Computed values

1. amorphous La59Al22Ti11Nb8 oxide: r²SCAN+rVV10 (remark: a learned potential made the glass) vibrational entropy (300 K) 2.65 k_B per atom, ZPE 63.5 meV/atom
2. O6 S1 Sr3 in Cmc2_1: r²SCAN constant-volume heat capacity (Cv, 50 K) 56 J/(mol K), constant-volume heat capacity (Cv, 100 K) 104 J/(mol K), constant-volume heat capacity (Cv, 200 K) 157 J/(mol K), constant-volume heat capacity (Cv, 298 K) 187 J/(mol K), constant-volume heat capacity (Cv, 600 K) 226 J/(mol K), constant-volume heat capacity (Cv, 1000 K) 240 J/(mol K)
3. Ga1 Ge2 Sc2 in Immm: r²SCAN E above hull 43 meV/atom, energy of cohesion 4.42 eV per atom, total DOS at the Fermi energy 0.44 per eV per atom, bare Sommerfeld coefficient 5.25 mJ/(mol K²), density 5.45 g/cm^3
4. Ga2 Hf1 Ti2(100) in P4/mbm, 7.2 Å film: PBEsol+DMFT electronic heat capacity coefficient 16.095 mJ/(mol K²)